{"formula": "CaLa", "sg": "Pmmn, #59", "xc": "r²SCAN", "Ca–Ca nearest-neighbor distance [Å]": 3.76, "La–La nearest-neighbor distance [Å]": 3.76}
{"formula": "In5Sn3", "sg": "P4/mmm, #123", "xc": "r²SCAN", "nearest-neighbour In–Sn distance [Å]": 3.30}